At the PBEsol level, AlBN2 (#160) shows a unit-cell volume (hexagonal axes, 12 atoms) of 98.35 Å³.
At the r2SCAN level, YAgSnTe3 (#11) shows a unit-cell volume (Z = 2) of 368.3 Å³ and a volume per atom of 30.69 Å³.
At the r2SCAN level, Pr4CuO7 (#12) shows a unit-cell volume (24 atoms) of 355.4 Å³ and a volume per atom of 14.81 Å³.
According to r2SCAN, HfZrTi6Mn4 (#139) has a unit-cell volume of 368.4 Å³ and a number of formula units Z of 2.
According to r²SCAN+D3(BJ), tolovkite (IrSbS) (P213) has a unit-cell volume (Z = 4) of 220.8 Å³.
According to rVV10, HfZrTa2Se8 (C2/m) has a unit-cell volume of 582.3 Å³ and a number of formula units Z of 2.
At the r2SCAN level, MnP-type NiGe shows a unit-cell volume (Z = 4) of 106.3 Å³ and a volume per atom of 13.29 Å³.
At the r²SCAN+rVV10 level, maslovite (BiPtTe) shows a unit-cell volume (12 atoms) of 299.4 Å³.